First-principles data

[r2SCAN meta-GGA] 3C-Ag, (001) biaxial strain, ε = +1.5%: density of states within about 0.2 eV of the Fermi level = 0.259 states/eV per atom, mean Fermi velocity = 14.65 10⁵ m/s, Drude plasma energy (mean over directions) = 9.314 eV, Drude plasma energy (in the basal plane) = 9.320 eV, Drude plasma energy (along c) = 9.303 eV, resistivity times mean free path, ρλ (mean over directions) = 8.512 10⁻¹⁶ Ω m²; vs measured: unstrained Ag (Fm-3m): plasma energy 9.2 eV (optical constants), plasma energy 9.02 eV (Drude fit to optical data), plasma energy 9.12 eV (Drude model)
[r2SCAN meta-GGA] Ti6PdCd2 (I4/mmm), no spin: density = 6.54 g/cm³, cohesive energy = 3.99 eV/atom, states at Fermi level = 0.891 per eV per atom
[DFT (PBE)] titanium cobalt beryllium silicide Ti₃Co₃BeSi₂ (P-62m): largest atomic moment = 0.42 μB, magnetisation = 0.14 T, size of the spin polarisation at Fermi level = 23 %, lead of parallel spins over the best other order = 0.1 meV per magnetic atom
[r2SCAN meta-GGA] rocksalt VN (Fm-3m), nonmagnetic calculation: shear modulus = 170 GPa, Young's modulus = 437 GPa; vs measured: VN (NaCl type, Fm-3m): shear modulus 142 GPa; VN (cubic, Fm-3m): Young's modulus 380 GPa (298 K)